Computed values

crystal; space group; case; theory; remark; result
WZn2O4; C2/c; rhenium incorporated on the tungsten sublattice; r²SCAN with HSE06 band edges; -; "charge-state transition level (1+/0) under the CBM 1.46 eV; charge-state transition level (1−/2−) referenced to the VBM 1.38 eV"
wolframite-type InVO4; P2/c; interstitial O; r²SCAN with HSE06 band edges; -; "charge-state transition level (3+/2+) under the CBM 2.38 eV; charge-state transition level (2+/1+) referenced to the VBM 0.86 eV; charge-state transition level (2+/1+) under the CBM 2.18 eV; charge-state transition level (1+/0) referenced to the VBM 1.12 eV; charge-state transition level (1+/0) under the CBM 1.92 eV"
wurtzite ZnO; P63mc; Pm on Zn's site; r²SCAN with HSE06 band edges; "further charges may be stable; 4f levels left out"; charge-state transition level (1+/0) under the CBM 0.03 eV
Ga2Na2GeO6; C2/m; vanadium incorporated on the gallium sublattice; DD-RSH-CAM; -; "charge-state transition level (2+/1+) under the CBM 6.33 eV; charge-state transition level (1+/0) referenced to the VBM 3.18 eV; charge-state transition level (1+/0) under the CBM 3.99 eV; charge-state transition level (0/1−) referenced to the VBM 5.95 eV"
beta-SnSe; Cmcm; Br on Se's site; r²SCAN+rVV10 with HSE06 band edges; By its imaginary polar vibration the perfect crystal would distort at 0 K, and these numbers are for the undistorted form; charge-state transition level (1+/0) under the CBM 0.00 eV
tetragonal scheelite VBiO4; -; vanadium on the bismuth site; DD-RSH-CAM; -; "charge-state transition level (1+/0) under the CBM 2.85 eV; charge-state transition level (0/1−) referenced to the VBM 3.11 eV"
amorphous Si2N2O; -; holes trapped by the film itself, mean over sites; HSE06 hybrid DFT; "this method failed its lab check in oxides; a learned potential made the glass; often metastable"; charge-state transition level (2+/1+) under the CBM 5.18 eV